DFT results

Ca2Ti3O8 in C2/m by r2SCAN meta-GGA -> net magnetic moment 0.00 μB per formula unit
Li4CoCuIn2 in R3m, No. 160 by DFT (PBE) (remark: another spin order may be lower) -> total magnetic moment 0.54 μB per formula unit
NaW2O6F in Imma by r2SCAN meta-GGA -> net moment 0.00 μB/formula unit
LiCaAs in Pnma by DFT (PBE) -> total spin moment 0.00 μB per formula unit
Ti4MnIn3 in P4/mmm, No. 123 by r2SCAN meta-GGA -> magnetic moment per formula unit 0.89 μB
ferric arsenate in P3_121, No. 152 by r2SCAN meta-GGA -> magnetic moment 0.00 μB/formula unit
VCo7 in P-6m2, No. 187 by DFT (PBEsol) (remark: doubtful) -> total spin moment 7.43 μB/formula unit
Ni6PtCu5 in Immm, No. 71 by r2SCAN meta-GGA -> total spin moment 3.18 μB/formula unit
Ba31YO31N in R3m, No. 160 by r2SCAN0 -> magnetic moment per formula unit 0.00 μB
SrCu2Se6 in Pnnm, No. 58 by r2SCAN+rVV10 -> net magnetic moment per formula unit 0.00 μB
Li4Ni3Sn5O16 in P1, No. 1 by r2SCAN+U (remark: the magnetic order is undecided) -> magnetic moment per formula unit 4.00 μB
Co2Fe3Sn3 in Pmmm by DFT (PBEsol) (remark: another spin order may be lower) -> magnetic moment 6.59 μB per formula unit